Simulation summary

monoclinic Sc₂MnNbO₇ [Cm] by hybrid DFT (HSE06) → unit cell volume 296.6 Å³, number of atoms in the cell 22
tetragonal PtNiSi [P4₂/mmc] by GAM → volume of the conventional unit cell (Z = 2) 84.52 Å³
hexagonal TiCrAs [P6̄2m] by DFT-PBEsol → volume of the unit cell 122.5 Å³, number of atoms in the cell 9
tetragonal FeNiB₂ [I4̄m2] by DFT-PBE → unit-cell volume 128.4 Å³, number of formula units Z 4
cubic Sr₁₂Nd₄O₁₅ [Im3̄m] by DFT (r2SCAN) → cell volume 1081 Å³, number of atoms in the cell 62, volume per atom 17.44 Å³
In2AlBSb4 [Amm2] by PET-OMat-S (machine-learned potential) → conventional cell volume (Z = 2) 478.1 Å³, volume per atom 29.88 Å³
monoclinic TiSiO₄ [C2] by rigid-ion Morse (force field) → volume of the conventional unit cell 437.1 Å³, number of atoms in the cell 24
WOs [P-6m2] by DFT (r2SCAN) → unit cell volume (Z = 1) 29.90 Å³
tetragonal La₂RhSe [P4/mmm] by r2SCAN+SOC → volume of the unit cell (Z = 1) 109.7 Å³
MgPb2SSe2 [Imm2] by DFT (r2SCAN) → unit cell volume (12 atoms) 307.3 Å³
Sr2CuS3 [P-6] by PET-OMat-S (machine-learned potential) → conventional cell volume (Z = 1) 187.3 Å³
orthorhombic Cd₃STe₂ [Imm2] by DFT-PBEsol → volume of the conventional unit cell 365.6 Å³, number of atoms in the cell 12